Computed values

orthorhombic tridymite (SiO2) (C222_1) (biaxially strained by -1% in the (001) plane) was studied in Tersoff (force field), where its strain energy equals 1.389 meV per atom and its average in-plane stress (tensile positive) equals -1.416 GPa.